NaLi₂Sb (Fm3̄m, #225) / DFT (r2SCAN) / CBM effective mass: 0.29 mₑ
zinc blende GaP (F4̄3m, #216), -0.5% (001) biaxial strain / DFT-PBE / CBM effective mass: 0.32 mₑ [experimental value: unstrained GaP (zincblende, F-43m): electron mass = 0.35 m_e (X minimum)]
omeiite (OsAs2) (Pnnm) / DFT-PBEsol (remark: doubtful) / CBM effective mass: 0.30 mₑ
HgZnSn2O6 (R3), +2.4% biaxial strain in the (0001) plane / DFT-PBEsol / CBM effective mass: 0.10 mₑ
hexagonal La2O2S (P-3m1) / PBEsol+D3 / CBM effective mass: 0.91 mₑ
calcite CaCO3 (R-3c), -1.5% uniaxial strain along [0001] / DFT (r2SCAN) / CBM effective mass: 1.79 mₑ
InGaAl₂N₄ (Pm, #6) / DFT (r2SCAN) / CBM effective mass: 0.24 mₑ
Mn4Se3S (P-6m2) / r²SCAN+rVV10 / CBM effective mass: 0.84 mₑ
ScAlN₂ (R3m, #160), uniaxial strain ∥ [11̄00]: +1% / DFT-PBEsol (remark: doubtful) / CBM effective mass: 1.62 mₑ
InAl₃P₄ (P4̄m2, #115), at the lattice parameters of InGa₃P₄ / DFT-PBEsol / CBM effective mass: 0.32 mₑ
Ga2AlPAs2 (I-4m2) / DFT-PBEsol / CBM effective mass: 0.08 mₑ
BPSe₄ (I4̄, #82) / DFT-PBE / CBM effective mass: 0.90 mₑ